{"compound": "Ti3GeO8", "space_group": "C222", "method": "r2SCAN meta-GGA", "number of electrons in occupied 3d states per Ti atom": 1.9, "Ti 3d-band center vs. VBM (occupied states) [eV]": -3.20, "number of electrons in occupied 4s states per Ge atom": 0.6, "Ge 4s-band center vs. VBM (occupied states) [eV]": -7.35, "number of electrons in occupied 4p states per Ge atom": 0.9, "Ge 4p-band center vs. VBM (occupied states) [eV]": -4.53}
{"compound": "TiAl3-type Pd3Ta", "method": "r2SCAN meta-GGA", "rigidity modulus [GPa]": 93, "Young's modulus [GPa]": 245}